1. C34H18O20Sr5 (space group P-1): r2SCAN+rVV10 average QTAIM charge of Sr 1.70 e, average QTAIM charge of H 0.06 e, average QTAIM charge of C 0.49 e, average QTAIM charge of O -1.31 e
2. Na₃Cd₂PtO₆ (space group C2/m): DFT-r2SCAN average QTAIM charge of Na 0.87 e, average QTAIM charge of Cd 1.24 e, average QTAIM charge of Pt 1.71 e, average QTAIM charge of O -1.13 e